Calculated properties

r²SCAN+rVV10 gives Sr5Sn2P6 (space group Pbam) a hole mass parallel to the c-axis of 0.22 m_e, a hole mass along the b-axis of 2.4 m_e and a hole effective mass along the a axis of 6.3 m_e.